Computed values

GaSb/Al₀.₂₅Ga₀.₇₅As₀.₂₅Sb₀.₇₅, coherently strained to (001)-oriented GaSb / HSE06 + spin-orbit coupling / electron barrier from the first layer into the second: -0.060 eV / hole barrier from the first layer into the second: 0.162 eV / theoretical first layer's gap: 0.589 eV / theoretical second layer's gap: 0.691 eV
4H-SiC [P63mc], Ge on Si's site next to Si on C's site / hybrid DFT (HSE06) (remark: Ge_Si–Si_C(0) can rearrange into a lower defect) / binding energy (positive if they attract) (Fermi level at mid-gap): 0.10 eV / binding energy (positive if they attract) (Fermi level at the conduction band's bottom): 0.10 eV / binding energy (positive if they attract) (between neutral defects): 0.10 eV
MnIr₃ [I4/mmm] / DFT (r2SCAN) / sizes of spin moments (with spin-orbit coupling, Mn): 3.51 μB
wurtzite-derived Mg₂SbN₃, N on the Sb site (N_Sb) / r2SCAN with HSE06 band edges / unpaired electrons (charge +1): 1 / unpaired electrons (charge 0): 0.00 / unpaired electrons (charge -2): 0.00